LaAg2GaS4 (I222) was studied in HSE, where its unit-cell volume (16 atoms) equals 349.8 Å³ and its volume per atom equals 21.86 Å³.
Within PET-OMat-S (machine-learned potential), Li2CaY3S6 (C2/m) is found to have a unit-cell volume of 504.7 Å³ and a number of atoms in the cell of 24.
dinickel germanide (No. 194) was studied in revPBE, where its unit-cell volume (6 atoms) equals 72.79 Å³.
V3HfO6 (No. 148) was studied in HSE, where its unit-cell volume (hexagonal axes) equals 704.7 Å³ and its number of atoms in the cell equals 60.
Au2Al (C2/m) was studied in PET-OMAD-S (machine-learned potential), where its unit-cell volume equals 198.1 Å³ and its number of atoms in the cell equals 12.
Within r2SCANh, Cd16Hg15PbO32 (No. 12) is found to have a unit-cell volume (Z = 2) of 1940 Å³.
Within r²SCAN, cubic Laves phase Au2Na is found to have a unit-cell volume (Z = 8) of 492.4 Å³ and a volume per atom of 20.51 Å³.
Within r²SCAN, InBeLa3S7 (No. 173) is found to have a unit-cell volume (Z = 2) of 559.9 Å³.